- cubic LaZn(110) deposited on double perovskite tricalcium tungstate (001): r²SCAN+rVV10 (remark: this method failed a lab check: work of separation) W_sep 1.41 J m-2
- Fm-3m Al(100) on P4/nmm Bi2OS2(001): r²SCAN+rVV10 (remark: this method failed a lab check: work of separation) W_sep 0.826 J m-2
- hexagonal Ti2AlC(0001) deposited on B2 thallium chloride (110): r²SCAN+rVV10 (remark: this method failed a lab check: work of separation) W_sep 2.08 J m-2
- cubic ScNiBi(110) deposited on B3 aluminum antimonide (110): r²SCAN+rVV10 W_sep 1.90 J m-2, shortest interatomic distance across the interface 2.56 Å, interface dipole Δ -0.0950 eV
- 3C-Ag(111) deposited on hafnium oxide (011) [Pbca]: r²SCAN+rVV10 (remark: this method failed a lab check: work of separation) W_sep 0.95 J m-2
- orthorhombic Ba2PdF6(100) deposited on cubic HfPdSn(100): r²SCAN+rVV10 W_sep 1.87 J m-2, shortest interatomic distance across the interface 2.04 Å, interface dipole Δ 0.44 eV
- fcc cobalt(100) deposited on cubic barium oxide (100): r²SCAN+rVV10 (remark: this method failed a lab check: work of separation) W_sep 0.74 J m-2
- indium monoselenide (0001) [P6_3/mmc] deposited on orthorhombic barium iodide (001): r²SCAN+rVV10 W_sep 0.206 J m-2, shortest interatomic distance across the interface 3.60 Å, interface dipole Δ -0.159 eV
- tin selenide (100) [Pnma] deposited on orthorhombic osmium diphosphide (010): r²SCAN+rVV10 W_sep 0.775 J m-2, shortest interatomic distance across the interface 2.40 Å, interface dipole Δ -1.19 eV